Computed values

NaSn2Bi2 (R-3m, rhombohedral) by r²SCAN+rVV10 -> total magnetic moment 0.00 μB/formula unit
Mo11TcGe12Si12 (Amm2, orthorhombic) by DFT (r2SCAN) -> total magnetic moment 0.00 μB/formula unit